antifluorite Li2S [Fm-3m, no. 225]; r2SCAN meta-GGA; nearest-neighbour bond length d(Li–S) 2.46 Å
tetragonal Ga4AlP5 (gallium aluminum phosphide) [I-4m2, no. 119], under an applied pressure of 6 GPa; DD-r²SCANH; E_onset (α = 10 μm⁻¹) 3.886 eV; R(589 nm) 25.77 %; refractive index at 589 nm 3.062; imaginary refractive index (589 nm) 0.000; imaginary refractive index (193 nm) 3.170
tetragonal Ca5Ge3 (calcium germanide) [I4/mcm, no. 140]; HSE06 hybrid DFT; average DOS within approximately ±0.4 eV of the Fermi level 0.394 states/eV per atom
orthorhombic Cd4S2SeTe [Amm2, no. 38]; DFT (PBEsol); minimum optical phonon frequency ω_min at the Γ point (imaginary modes negative) 29.60 cm-1
Nd4Al2O9 [P21/c]; r2SCAN meta-GGA; shear modulus G 62.0 GPa; tensile modulus 160 GPa; transverse contraction ratio 0.29; mass per unit volume 5.68 g/cm^3; bulk modulus under hydrostatic loading 128 GPa; elastic anisotropy (universal index) 0.07
NbIr (100)/ZnSnP2 (110) contact; r²SCAN+rVV10 with HSE06 band edges (remark: this method failed a lab check: a barrier's change between two metals on one substrate); n-type Schottky barrier 0.942 eV; p-type Schottky barrier 0.775 eV
monoclinic In2Cu2TeS3 [C2, no. 5], In-on-Cu antisite defect (In_Cu), under the most favorable growth conditions for the defect; r²SCAN with HSE06 band edges (remark: further charges may be stable); charge-state +2 formation energy (EF at the VB maximum) -0.45 eV; charge-state +1 formation energy (EF at the VB maximum) 0.55 eV; charge-state 0 formation energy (EF at the VB maximum) 1.25 eV
tetragonal Pa-Pt-In compound PaPt6In [P4/mmm, no. 123]; r2SCAN meta-GGA; perceptual lightness L* 81; CIELAB red-green coordinate a* -1; b* value -1; C* value in CIELAB color space 1